{"compound": "In2SiCl6", "space_group": "Fm-3m", "method": "r2SCAN+rVV10", "net moment [μB/formula unit]": 0.00}